Computed values

Crystal, Symmetry, Functional, Result
rhombohedral ordered PbZr0.5Ti0.5O3, #160, "a calculation of effective masses (r2SCAN on HSE06's structure, without spin-orbit coupling)", minimum eigenvalue of the hole effective-mass tensor 0.66 m0; largest principal effective mass of holes 0.80 m0; separation ΔE between the top valence band and the next lower band at the hole band edge 0.51 eV; closest approach in energy of the next band to the lowest conduction band in the vicinity of the CBM 0.00 eV; smallest energy separation to the next band among states near the valence band maximum 0.41 eV
tetragonal AlO4Sb, #109, "a calculation of effective masses (r2SCAN on HSE06's structure, without spin-orbit coupling)", minimum eigenvalue of the hole effective-mass tensor 1.33 m0; largest principal effective mass of holes 1.92 m0; separation ΔE between the top valence band and the next lower band at the hole band edge 0.70 eV; closest approach in energy of the next band to the lowest conduction band in the vicinity of the CBM 2.38 eV; smallest energy separation to the next band among states near the valence band maximum 0.61 eV
rhombohedral BO3Tl, #167, "a calculation of effective masses (r2SCAN on HSE06's structure, without spin-orbit coupling)", minimum eigenvalue of the hole effective-mass tensor 1.25 m0; largest principal effective mass of holes 2.30 m0; separation ΔE between the top valence band and the next lower band at the hole band edge 0.81 eV; smallest r²SCAN direct gap between the first and second conduction bands near the band edge 3.29 eV; smallest energy separation to the next band among states near the valence band maximum 0.49 eV
NaYGeS4, P21, DFT (r2SCAN), minimum eigenvalue of the hole effective-mass tensor 0.55 m0; largest principal effective mass of holes 8.21 m0; DOS effective mass m_d* for holes 2.38 m0; separation ΔE between the top valence band and the next lower band at the hole band edge 0.15 eV; smallest energy separation to the next band among states near the valence band maximum 0.03 eV; depth of the highest opposite-spin valence state below the valence band maximum 0.00 eV
tetragonal O4SnW, #88, "a calculation of effective masses (r2SCAN on HSE06's structure, without spin-orbit coupling)", minimum eigenvalue of the hole effective-mass tensor 0.99 m0; largest principal effective mass of holes 2.76 m0; separation ΔE between the top valence band and the next lower band at the hole band edge 0.73 eV; closest approach in energy of the next band to the lowest conduction band in the vicinity of the CBM 0.38 eV; smallest energy separation to the next band among states near the valence band maximum 0.29 eV
monoclinic K2LuS4Sc, #10, "a calculation of effective masses (r2SCAN on HSE06's structure, without spin-orbit coupling)", minimum eigenvalue of the hole effective-mass tensor 0.56 m0; largest principal effective mass of holes 4.69 m0; separation ΔE between the top valence band and the next lower band at the hole band edge 0.00 eV; closest approach in energy of the next band to the lowest conduction band in the vicinity of the CBM 0.03 eV; smallest energy separation to the next band among states near the valence band maximum 0.00 eV; r2SCAN mean effective mass m* of the heavier carrier type 0.80 m0
scheelite-type O4PbW, -, "a calculation of effective masses (r2SCAN on HSE06's structure, without spin-orbit coupling)", minimum eigenvalue of the hole effective-mass tensor 1.37 m0; largest principal effective mass of holes 3.61 m0; separation ΔE between the top valence band and the next lower band at the hole band edge 0.60 eV; closest approach in energy of the next band to the lowest conduction band in the vicinity of the CBM 0.36 eV; smallest energy separation to the next band among states near the valence band maximum 0.20 eV